{"formula": "C₆N₄", "sg": "P2₁/c", "case": "P = 4 GPa", "xc": "HSE06+D3", "longest distance from N to its first shell of neighbours [Å]": 1.151, "change in volume [%]": -19.97}